DFT results

| crystal | symmetry | method | remark | energy of mixing ΔE_mix (reference states: AlP and InP, both in space group F-43m) [meV atom⁻¹] |
|---|---|---|---|---|
| cubic ordered Al0.25In0.75P | P-43m | LDA | doubtful: it includes the strain energy of another functional's geometry | 6.641 |